Computed values

crystal & space group & system & functional & result \\
\hline
SrSnGeO5 & No. 15 & T/K = 300 & r²SCAN & median free path (heat carriers) 18 nm; median speed (heat carriers) 3.0 km/s; median lifetime (heat carriers) 5.3 ps \\
Y5PtZn4 & P4/mmm & - & r²SCAN & permittivity at 633 nm (ε1) -0.44; permittivity at 633 nm (ε2) 15 \\
TiRu2Ni & No. 123 & - & r²SCAN & volume 13.2 Å³/atom \\
Al6C3N2 & R-3m & C and N on each other's sites, charge: 0 & r²SCAN & energy to exchange two nearby atoms -0.98 eV \\
CaLa2Se3 & No. 164 & - & HSE & density of states within about 0.2 eV of the Fermi level 0.296 states/eV per atom \\
YNiRh2B & No. 123 & - & r²SCAN & electrons per atom (filled shells, B 2p) 2.5; band centre from the Fermi level (filled shells, B 2p) -4.73 eV \\
Eu2Ta2O7Cl2 & No. 12 & - & r²SCAN & electron effective mass 21.00 m_e \\
ZrTiN(010) slab & No. 12 & slab thickness = 9.5 Å & r²SCAN & surface energy 2.32 J/m2 \\